Calculated properties

formula & symmetry & system & method & remark & result \\
\hline
Ba2 Ga3 In1 Sn4 & #115 & - & DFT-r2SCAN & - & per-atom electron population of the occupied Ga(4s) states 1.3; occupied Ga 4s band centre relative to EF -6.36 eV; per-atom electron population of the occupied Ga(4p) states 2.2; occupied Ga 4p band centre relative to EF -3.55 eV; per-atom electron population of the occupied Sn(5s) states 1.4; occupied Sn 5s band centre relative to EF -7.45 eV \\
Bi1 Rh2 Sr5 & #140 & - & DFT-r2SCAN & - & imaginary part of the interband dielectric function at 3 eV 10; imaginary part of the interband dielectric function at 5 eV 3.6 \\
BiTiSbO6 & P312 & - & DFT-r2SCAN & signs depend on the cell's orientation & piezoelectric stress constant (e14) -0.64 C/m2; piezoelectric stress constant (e22) 0.37 C/m2 \\
CaPt5 & P6/mmm & - & DFT-r2SCAN & - & pressure coefficient dω/dp of the highest optical phonon 3.3 cm-1/GPa; −∂ln ν/∂ln V for the topmost phonon mode 2.65; minimum Grüneisen coefficient of vibrational modes with wavenumbers of at least 50 cm-1 -2.7; modulus of volume elasticity 183 GPa \\
LiAgSc2Te4 & I-4 & - & DFT-r2SCAN & - & calculated E_gap 1.80 eV \\
TlPbI₃ (thallium lead triiodide) & #63 & holes & HSE06+SOC & - & thermopower S with 1e+18 carriers/cm³ at 600 K 654 uV/K; thermopower S with 1e+19 carriers/cm³ at 600 K 457 uV/K; thermopower S with 1e+20 carriers/cm³ at 600 K 264 uV/K; thermopower S with 1e+21 carriers/cm³ at 600 K 92 uV/K \\
Mn3FeIr4 & Pmmm & - & DFT-r2SCAN & - & ħω_p (intraband, unscreened) 4.54 eV; minimum unscreened plasma energy over polarizations 4.00 eV; solar absorptance of an opaque sample 36 %; fraction of daylight transmitted by a 10-nm-thick film 8 %; width of the photon-energy range with hyperbolic dispersion 0.00 eV; ⟨ε2^inter⟩ (800–2500 nm) 36 \\
Cu1 S1 Sc1 Se2 Sr1 & #63 & hydrogen in an interstitial position, in the growth that favours it most & r2SCAN with HSE06 band edges & - & defect formation energy with EF halfway between the VBM and CBM 2.06 eV \\
B4 Rh2 Ru2 Sr1 & #81 & - & r2SCANh & - & volume 12.6 Å^3/atom \\
ordered Cd₀.₅Zn₀.₅S & #31 & - & DFT-r2SCAN & - & hole mass along the a-axis 0.39 m0; b-axis hole effective mass 1.9 m0; mh* along c 2.0 m0 \\
Ga1 Ir1 Pt1 Zn1 & #47 & - & DFT-r2SCAN & - & N(EF) including spin-orbit coupling 0.26 per eV per atom \\
Cd4Zn2S5Te & P3m1 & neutral Zn vacancy (next to 4 S), 36-atom cell & DFT (LDA) & doubtful: the moment doesn't fit the electron count, so bands are partly filled on this k-mesh & net spin magnetisation per cell 1.132 μ_B; highest spin moment of any atom 0.176 μ_B \\
La1 N4 Nb1 Sr2 & #31 & at 600 K & DFT-r2SCAN & - & 50% quantile of the κL-weighted phonon frequency distribution 47 cm^-1; 90% quantile of the κL-weighted phonon frequency distribution 134 cm^-1 \\
Cu5ZnGa2 & I4/mmm & - & DFT-r2SCAN & - & density of electronic states at εF 0.26 per eV per atom \\
sphalerite-type cadmium(II) telluride & - & indium atom occupying a cadmium lattice site paired with a tellurium vacancy defect & DFT-HSE06 & shallow levels aren't counted & q_max (most positive stable charge) 3 e; minimum stable charge -1 e \\
C₇H₇NO₃ & #2 & - & r2SCAN+rVV10 & - & hole effective mass at 9° from the b axis 1.5 m0; hole effective mass at 26 degrees from the direction perpendicular to the bc plane 2.7 m0; mh* at 21° from [10−1] 7.0 m0 \\